At the r2SCAN level, the (0001) surface of brucite Mg(OH)2 [P-3m1] shows a surface ionization potential of 4.75 eV.
At the r2SCAN level, the (011) surface plane of GaRbCs2OS2 [No. 14] shows a surface ionization potential of 3.12 eV.